Simulation summary

The (10-10) face of SrMg2Bi2 in P-3m1 (top layer half a layer of Sr, then MgBi, from the bulk band edges) was studied in r2SCAN+rVV10, where its surface EA equals 2.0 eV.

Fe6Ge2C in P4/mmm was studied in DFT-r2SCAN, where its absorption cross section per unit volume of a small sphere in water from 400 to 700 nm equals 13 μm²/μm³ and its absorption cross section per unit volume of a small sphere in water from 700 to 1350 nm equals 4.3 μm²/μm³.

The (001) surface of Rb2Zn2As2Br in I4/mmm was studied in DFT-r2SCAN, where its surface formation energy equals 0.3 J m-2.

Pm-3m FeCo(110) on Fm-3m Li2Te(111) was studied in r2SCAN+rVV10, where its shortest film–substrate distance equals 2.38 Å and its interface dipole (ID) equals 2.37 eV.